{"compound": "NiPt", "system": "(001) film, about 8 Å thick, with Ru for the outermost Ni", "method": "GAM", "spin polarization ratio near the Fermi energy [%]": -48.12, "max. atomic spin moment ms [μB]": 2.036}
{"compound": "CeIr2Ge2", "space_group": "P4/nmm", "method": "DFT (PBEsol)", "spin polarization ratio near the Fermi energy [%]": 31.37, "max. atomic spin moment ms [μB]": 0.419}
{"compound": "VAl5", "space_group": "P6322", "system": "(10-10) surface, 4.2 Å film", "method": "r²SCAN+D3(BJ)", "remark": "doubtful", "spin polarization ratio near the Fermi energy [%]": 5.29}
{"compound": "Ru2NiSn3", "space_group": "Cmmm", "system": "lattice fixed to that of Fe2NiSn3", "method": "BEEF-vdW", "remark": "doubtful", "spin polarization ratio near the Fermi energy [%]": -18.70}